Simulation summary

Ba2SbO4 (I4/mmm) | r²SCAN | formation energy per atom -2.37 eV atom⁻¹
Zr$_{5}$Ge$_{3}$ (P6$_{3}$/mcm, #193) | OFR2 | formation energy per atom -0.86 eV atom⁻¹
InZnSr$_{4}$ (P4/mmm, #123) | r²SCAN | formation energy per atom -0.26 eV atom⁻¹
CaZnAl (Imm2) | PBEsol | formation energy per atom -0.31 eV atom⁻¹
CaPaBr6 (C2/m) | r²SCAN+rVV10 | formation energy per atom -1.90 eV atom⁻¹
beta-K2SO4-type Tl$_{2}$SeO$_{4}$ | B3LYP (remark: it relaxed far from the starting structure) | formation energy per atom -0.87 eV atom⁻¹ [experiment: formation enthalpy = -0.935 eV/atom (298 K)]
TiPdSi (P-62m) | PBEsol | formation energy per atom -0.89 eV atom⁻¹
CaI$_{2}$ (P$\bar{3}$m1, #164) | revPBE+D3 | formation energy per atom -1.67 eV atom⁻¹ [experiment: formation enthalpy = -537 kJ/mol (CdI2 type)]
Al$_{2}$MnTe$_{4}$ (P$\bar{3}$m1, #164) | r²SCAN+rVV10 | formation energy per atom -0.52 eV atom⁻¹
Bi$_{2}$Zr$_{3}$LuLa$_{4}$Sb$_{2}$ (C2, #5) | r²SCAN | formation energy per atom -0.82 eV atom⁻¹
SnHgGeAs$_{2}$ (Imma, #74) | r²SCAN+rVV10 | formation energy per atom 0.05 eV atom⁻¹
RhZr$_{2}$ (I4/mmm, #139) | SOGGA (remark: doubtful: it includes the strain energy of another functional's geometry) | formation energy per atom -0.54 eV atom⁻¹